Computed values

formula & symmetry & system & functional & calculated band gap [eV] \\
\hline
La$_4$GeBiTe$_2$ & P2/m, no. 10 & - & r2SCAN+rVV10 & 0.00 \\
AgSc(CO$_3$)$_2$ & C2/c, no. 15 & - & DFT-r2SCAN & 3.56 \\
BePo & F$\bar{4}$3m, no. 216 & - & HSE06+D3 & 2.07 \\
lanthanum gold fluoride LaAu$_5$F$_8$ & I$\bar{4}$m2, no. 119 & cell parameters taken from LaAg$_5$F$_8$ & DFT-PBEsol & 0.47 \\
Hf$_3$Co$_6$B$_3$Si$_2$Ge & Fmm2, no. 42 & -2.25% isotropic strain within the (001) plane & HISS & 0.00 \\
TiVGe & P4/nmm & - & mBEEF & 0.00 \\
rubidium thallium cobalt bromide RbTlCoBr$_4$ & P2$_1$/m, no. 11 & - & DFT-HSE06 & 3.96 \\
Ag$_2$HgGeSe$_4$ & I$\bar{4}$2m, no. 121 & - & DFT-HSE06 & 0.49 \\